Calculated properties

A H interstitial defect (H_i) in marcasite-type iron diselenide (Pnnm) (growth conditions giving the lowest defect formation energy) was studied in r2SCAN with HSE06 band edges, where its formation energy with Fermi level in mid gap equals 1.99 eV.

Within r2SCAN+rVV10 with HSE06 band edges, antisite Sb on the Sc sublattice (Sb_Sc) in ScSbSe3 (P2_1/m) (growth conditions giving the lowest defect formation energy) (remark: further charges may be stable) is found to have a formation energy with Fermi level in mid gap of 0.03 eV.

Within r2SCAN with HSE06 band edges, a native Te interstitial (Te_i) in BaGeTeO6 (P-6c2) (growth conditions giving the lowest defect formation energy) is found to have a formation energy with Fermi level in mid gap of 2.98 eV.

Within r2SCAN with HSE06 band edges, a Si-for-Ga substitution (Si_Ga) in GaScCu2O4 (P-3m1) (growth conditions giving the lowest defect formation energy) is found to have a formation energy with Fermi level in mid gap of 2.37 eV.

Within r2SCAN with HSE06 band edges, a vacant Sr site (Va_Sr) in Zn2SrAs2 (P-3m1) (growth conditions giving the lowest defect formation energy) is found to have a formation energy with Fermi level in mid gap of 0.06 eV.

Within r2SCAN with HSE06 band edges, a native Sc interstitial (Sc_i) in yttrium orthoscandate (P6_3cm) (growth conditions giving the lowest defect formation energy) is found to have a formation energy with Fermi level in mid gap of -1.21 eV.

A C-for-As substitution (C_As) in ZnBaAsF (P4/nmm) (growth conditions giving the lowest defect formation energy) was studied in r2SCAN with HSE06 band edges (remark: further charges may be stable), where its formation energy with Fermi level in mid gap equals 2.96 eV.

A S-for-N substitution (S_N) in K-phase YSiO2N (C2/c) (Wyckoff position 8f (0.1, 0.34, 0.12), at the chemical potential limit most favorable to the defect) was studied in r2SCAN with HSE06 band edges (remark: further charges may be stable; By its imaginary polar vibration the perfect crystal would distort at 0 K, and these numbers are for the undistorted form), where its formation energy with Fermi level in mid gap equals 2.81 eV.